Simulation summary

Mobile holes (h⁺) in zinc-blende beryllium monosulfide (space group F-43m, no. 216) was studied in PBEsol on HSE06 bands with spin–orbit coupling (remark: The power factor isn't converged with the carriers' mesh of wavevectors), where its 300 K drift mobility equals 140 cm²/Vs, its density-of-states-weighted mobility at 300 K equals 230 cm²/Vs, its diffusion constant at 300 K equals 3.6 cm²/s, its carrier momentum relaxation time τm at T = 300 K equals 63 fs, its acoustic-mode share of the electrical resistance to the nearest 5 per cent equals 25 and its transport effective mass at 300 K equals 0.78 m0.
Within PBEsol on HSE06 bands with spin–orbit coupling, holes in ZrO2 (space group P42/nmc) (remark: The mobility isn't shown to be converged with the carriers' mesh of wavevectors; At their thermal speed the carriers would travel less than 0.5 nm between collisions, so transport in bands, which the calculation assumes, doesn't hold) is found to have a 300 K charge-carrier drift mobility parallel to the a-axis of 2.3 cm²/Vs and a drift mobility μc along c at T = 300 K of 6.2 cm²/Vs.
Within PBEsol on HSE06 bands with spin–orbit coupling, electrons in InSiTe3 (space group P-31m) is found to have a 300 K charge-carrier drift mobility parallel to the a-axis of 110 cm²/Vs and a drift mobility μc along c at T = 300 K of 130 cm²/Vs.